Within r2SCAN+rVV10, K2Se5 (space group C2/m) is found to have a total spin moment of 0.00 μB per formula unit.
Within DFT (PBE), cubic PdZn (space group No. 198) is found to have a total spin moment of 0.00 μB per formula unit.
trigonal Mn2ScO6 (space group No. 162) was studied in r2SCAN meta-GGA, where its total spin moment equals 5.00 μB per formula unit.
Within r2SCAN+rVV10, orthorhombic Zr2PON (space group No. 58) is found to have a total spin moment of 0.00 μB per formula unit.
Within DFT (PBEsol), η-Nb3Ni2Si is found to have a total spin moment of 0.00 μB per formula unit.
Within r2SCAN meta-GGA, orthorhombic LuRuGe (space group No. 62) is found to have a total spin moment of 0.00 μB per formula unit.
hexagonal Ta3Re3BeSi2 (space group No. 189) was studied in r2SCAN meta-GGA, where its total spin moment equals 0.00 μB per formula unit.
monoclinic Ag2Cu2CrTe4 (space group No. 12) was studied in DFT (PBEsol) (remark: another spin order may be lower), where its total spin moment equals 2.81 μB per formula unit.
Within DFT (PBE), tetragonal Fe2Ni (space group No. 139) is found to have a total spin moment of 5.67 μB per formula unit.
Within r2SCAN meta-GGA, KPaO3 (space group Pm-3m) is found to have a total spin moment of 0.00 μB per formula unit.
Within DFT (PBEsol), cubic MnCoSn2 (space group No. 225) (remark: not the ground state) is found to have a total spin moment of 2.73 μB per formula unit.
Within HSE06 hybrid DFT, cubic MnTiF6 (space group No. 225) (remark: other calculations of this phase find no net moment) is found to have a total spin moment of 5.00 μB per formula unit.